DFT results

We ran DFT (r2SCAN) on Pb2CuNpO6 in No. 12 and found that its mean electron effective mass is 4.50 m_e.
When BaGa2Sn4 in No. 65 is calculated with DFT (r2SCAN), the colour CIELAB (L*) is 86, the colour CIELAB (a*) is 1, the colour CIELAB (b*) is -1 and the colour CIELAB (C*) is 2.
When Mg4Mo2O9 in No. 15 is calculated with r2SCAN+U, the bulk over shear modulus is 2.15, the longitudinal sound speed is 7.48 km/s, the transverse sound speed is 4.01 km/s, the mean sound speed is 4.48 km/s, the Debye temperature is 606 K and the minimum lattice thermal conductivity is 1.8 W/(m K).
When Na2BaZnSb2 in No. 26 is calculated with r2SCAN+rVV10, the electrons per atom (filled shells, Sb 5p) is 4.7 and the band centre from the valence band top (filled shells, Sb 5p) is -1.63 eV.
When half-Heusler MgPdSb(110) surface (19.9 Å thick) is calculated with DFT (r2SCAN), the density of states within about 0.2 eV of the Fermi level is 0.405 states/eV per atom.
When LaLuSiO5 in P21/c is calculated with r2SCAN+U ΔSCF, scaled to measurement, the energy of Ce³⁺'s lowest 4f-5d absorption is 3.66 eV and the energy of Ce³⁺'s 5d-4f emission is 3.06 eV.
When MnP2O7 in No. 2 is calculated with r2SCAN+U, the bulk modulus is 82 GPa.
When SrAs in No. 189 is calculated with r2SCAN + SOC (remark: The undoped crystal's own electrons and holes change the coefficient by 10 μV/K or more up to 10¹⁸ per cm³ at 300 K, up to 10¹⁹ at 600 K and up to 10²⁰ at 900 K, and the second set's often at heavier doping and lower temperature too. Those values, of which some even have their sign reversed, hang on the gap, and on giving electrons and holes the same relaxation time. r2SCAN usually makes a gap too narrow. HSE06 gives these bands a gap of 0.55 eV), the undoped conductivity over relaxation time (300 K) is 0.011 ×10¹⁸ per Ω m s, the undoped conductivity over relaxation time (600 K) is 0.39 ×10¹⁸ per Ω m s and the undoped conductivity over relaxation time (900 K) is 1.7 ×10¹⁸ per Ω m s.
When Al2TeS2 in No. 109 is calculated with hybrid DFT (HSE06), the calculated band gap is 3.52 eV.
We ran DFT (r2SCAN) on Er2O2(CN2) in No. 164 (600 K) and found that its lattice thermal conductivity (a) is 4.6 W/(m K), its lattice thermal conductivity (b) is 4.6 W/(m K) and its lattice thermal conductivity (c) is 3.0 W/(m K).
When MgThSe3 in Cmcm is calculated with DFT (r2SCAN), the formation energy is -1.81 eV/atom.
We ran r2SCAN+U on NaLaFeO4 in No. 107 and found that its magnetisation is 0.53 T and its spin polarisation at Fermi level is 100 %.
We ran DFT (r2SCAN) on Ca3YIn4 in No. 123 and found that its interband ε2 (3 eV) is 8.8 and its interband ε2 (5 eV) is 5.0.
We ran MACE-MPA-0 (machine-learned potential) on PtSiS3 in No. 12 (remark: doubtful: it includes the strain energy of another functional's geometry) and found that its formation energy is -0.54 eV/atom.
We ran r2SCAN+rVV10 on RbMnCrSe3 in No. 11 and found that its largest spin moment within a sphere is 3.96 μB.
When Ni6GaTe2 in No. 107 is calculated with DFT (r2SCAN), the formation energy is -0.20 eV/atom.